Within LAK, K₂PdSe₁₀ (Pbam, No. 55) is found to have a volume of the conventional unit cell (52 atoms) of 1641 Å³ and a volume per atom of 31.56 Å³.
HfAu₄Zn (C2/m, No. 12) was studied in DFT-PBEsol, where its volume of the unit cell equals 204.8 Å³, its number of atoms in the cell equals 12 and its volume per atom equals 17.06 Å³.
Within DFT-HSE06, MgCdZnTe₃ (P2, No. 3) is found to have a unit cell volume (Z = 1) of 174.4 Å³.
CsRbPdCl₄ (Pmmm, No. 47) was studied in r²SCAN+SOC, where its cell volume V (Z = 1) equals 246.4 Å³.
TaNb₃VN₅ (P3m1, No. 156) was studied in TM, where its volume of the unit cell equals 104.0 Å³ and its number of atoms in the cell equals 10.
AlBO₃ (Cc, No. 9) was studied in DFT-r2SCAN, where its unit cell volume equals 201.0 Å³ and its number of formula units Z equals 4.
Within DFT-r2SCAN, HfIr3Ga2 (P4/mmm) is found to have a cell volume (Z = 1) of 89.46 Å³.
LaZnGe₂ (P2₁/m, No. 11) was studied in DFT-PBEsol, where its unit cell volume (Z = 2) equals 166.3 Å³ and its volume per atom equals 20.79 Å³.